First-principles data

CdAgKSeS (space group P1̄, #2) was studied in PET-MAD-S 1.6 (machine-learned potential), where its conventional cell volume (10 atoms) equals 279.0 Å³.
Within MACE-MPA-0 (machine-learned potential), ordered PbSe₀.₅S₀.₂₅Te₀.₂₅ (space group Cmmm, #65) is found to have a conventional cell volume of 492.4 Å³, a number of atoms in the cell of 16 and a volume per atom of 30.78 Å³.